DFT results

r2SCAN gives Pd₄La₃Si₂ in #12 an absorption cross section per unit volume of a small sphere in water from 400 to 700 nm of 19 μm²/μm³ and an absorption cross section per unit volume of a small sphere in water from 700 to 1350 nm of 6.7 μm²/μm³.
r2SCAN predicts that Pt₄YLa₂Ge₃ in #115 has an absorption cross section per unit volume of a small sphere in water from 400 to 700 nm of 16 μm²/μm³ and an absorption cross section per unit volume of a small sphere in water from 700 to 1350 nm of 8.0 μm²/μm³.
r2SCAN gives GaCoMn₂C in #123 an absorption cross section per unit volume of a small sphere in water from 400 to 700 nm of 15 μm²/μm³ and an absorption cross section per unit volume of a small sphere in water from 700 to 1350 nm of 7.4 μm²/μm³.
r2SCAN gives In₃RhLa₃Ge₂ in #189 an absorption cross section per unit volume of a small sphere in water from 400 to 700 nm of 11 μm²/μm³ and an absorption cross section per unit volume of a small sphere in water from 700 to 1350 nm of 3.4 μm²/μm³.
r2SCAN gives SnInAu₁₄ in #123 an absorption cross section per unit volume of a small sphere in water from 400 to 700 nm of 26 μm²/μm³ and an absorption cross section per unit volume of a small sphere in water from 700 to 1350 nm of 2.0 μm²/μm³.
r2SCAN predicts that Ru₅Hf₂B₂Sb in #127 has an absorption cross section per unit volume of a small sphere in water from 400 to 700 nm of 7.5 μm²/μm³ and an absorption cross section per unit volume of a small sphere in water from 700 to 1350 nm of 3.0 μm²/μm³.
r2SCAN predicts that SnCuTi in #139 has an absorption cross section per unit volume of a small sphere in water from 400 to 700 nm of 15 μm²/μm³ and an absorption cross section per unit volume of a small sphere in water from 700 to 1350 nm of 4.6 μm²/μm³.
r2SCAN gives Sn₃Zr₅Te in #193 an absorption cross section per unit volume of a small sphere in water from 400 to 700 nm of 13 μm²/μm³ and an absorption cross section per unit volume of a small sphere in water from 700 to 1350 nm of 5.5 μm²/μm³.